SnAl₃Au₄Sr₂ [P4̄m2, #115] by r²SCAN => strontium 4d density of states at the Fermi energy per eV per strontium atom 0.43, gold 5d density of states at the Fermi energy per eV per gold atom 0.083, aluminum 3p density of states at the Fermi energy per eV per aluminum atom 0.48, tin 5s density of states at the Fermi energy per eV per tin atom 0.044, tin 5p density of states at the Fermi energy per eV per tin atom 0.25